WSTe, neutral W vacancy (12-fold site) in a sheet, 36-atom cell
functional: DFT-r2SCAN
ionization energy: 4.97 eV